First-principles data

C10H12F6O6 (space group P21)
functional: r2SCAN+rVV10
E above hull: 236 meV atom⁻¹
atomisation energy per atom: 4.60 eV/atom
crystallographic density D$_x$: 1.88 g/cm³

Na$_3$SbS$_3$ (space group P2$_1$3)
functional: r²SCAN
ε$_∞$: 4.70

Pt$_2$AuZn$_6$ (space group C2/m)
functional: r²SCAN
minimum platinum–zinc bond distance d$_{min}$: 2.65 Å
minimum gold–zinc bond distance d$_{min}$: 2.70 Å

C$_{10}$H$_{12}$O$_8$ (space group P$\bar{1}$)
functional: r2SCAN+D3(BJ)
remark: doubtful
average electron effective mass: 5.69 m_0